DFT results

Formula & Symmetry & System & Functional & Vacuum work function [eV] \\
\hline
cubic V3Te (111) surface & Pm-3n & terminated by 3 V, with Te beneath & r²SCAN & 3.72 \\
Sr2CoO4 & I4/mmm & (101) surface, ending in half a plane of Sr over O & r²SCAN & 2.56 \\